At the DFT (PBEsol) level, InSiP [R3m] shows a hole effective mass (harmonic mean over directions) of 0.206 m_0, a Hill-averaged shear modulus GH of 39.39 GPa, a Hill Young's modulus EH of 99.99 GPa, an elastic tensor component C11 of 126.3 GPa and an elastic tensor component C12 of 46.83 GPa.